Simulation summary

We ran r²SCAN on FeCrSi2 (#4) and found that its hull distance is 47 meV atom⁻¹, its atomization energy per atom is 4.58 eV/atom, its density of states at the Fermi level is 0.23 per eV per atom, its unenhanced Sommerfeld coefficient γ is 2.20 mJ/(mol K²) and its volumetric mass density is 5.87 g/cm³.
When AgSn4(PO4)6 (P-1) is calculated with r²SCAN, the S_vib at 50 K is 49 J/(mol K), the S_vib at 100 K is 164 J/(mol K), the S_vib at 200 K is 399 J/(mol K), the S_vib at 298 K is 602 J/(mol K), the S_vib at 600 K is 1071 J/(mol K) and the S_vib at 1000 K is 1474 J/(mol K).
We ran r²SCAN on Ta4FeCu (P4/mcc) and found that its hull distance is 39 meV atom⁻¹, its atomization energy per atom is 6.73 eV/atom, its density of states at the Fermi level is 0.79 per eV per atom, its unenhanced Sommerfeld coefficient γ is 11.16 mJ/(mol K²), its volumetric mass density is 14.74 g/cm³ and its SOC-corrected formation energy is -0.008 eV/atom.
We ran PBEsol+DMFT on Co5Nb (#65) and found that its γel is 58.278 mJ/(mol K²).
We ran PET-MAD, harmonic, on a structure that the potential relaxed and DFT didn't on Ga3Te2 (P-3m1) and found that its first phononic band gap edge ratio from a machine-learned interatomic potential (upper/lower, 1 when there is no gap) is 1.32, its vibrational zero-point energy calculated with a machine learning force field is 24.4 meV atom⁻¹ and its vibrational entropy at 298 K from a machine-learning potential is 207.5 J/(mol K).
When GdPt3 (Pm-3m) is calculated with r²SCAN, the hull distance is 0.0 meV atom⁻¹, the atomization energy per atom is 6.27 eV/atom, the density of states at the Fermi level is 0.69 per eV per atom, the unenhanced Sommerfeld coefficient γ is 6.52 mJ/(mol K²), the volumetric mass density is 17.64 g/cm³ and the SOC-corrected formation energy is -0.954 eV/atom.
When Hf2Ti4In2N (I4/mmm) is calculated with r²SCAN, the hull distance is 54 meV atom⁻¹, the atomization energy per atom is 5.15 eV/atom, the density of states at the Fermi level is 0.74 per eV per atom, the unenhanced Sommerfeld coefficient γ is 15.57 mJ/(mol K²), the volumetric mass density is 8.38 g/cm³ and the SOC-corrected formation energy is -0.596 eV/atom.
When NiPrSbO6 (#149) (element: Ni) is calculated with r2SCAN, harmonic, at constant volume, the harmonic heat capacity at 298 K by r2SCAN is 163.8 J/(mol K).